Within r²SCAN, CCa2 (P4/mmm, tetragonal) is found to have a shortest C–C distance of 1.29 angstrom, a closest Ca–C contact distance of 2.44 angstrom and a shortest Ca–Ca distance of 3.74 angstrom.
Within r²SCAN, PtAl8 (I4/mmm) is found to have a formation energy from the elements of -0.23 eV/atom.
Co3Li4Ni3O16Sn2 (Cm, monoclinic) was studied in r2SCAN+U, where its Weiss constant θ equals 27 K.
CaGe6Rh3 (Cmcm, orthorhombic) was studied in r²SCAN, where its average Bader charge of Ca equals 1.41 e, its average Bader charge of Rh equals -0.62 e and its average Bader charge of Ge equals 0.08 e.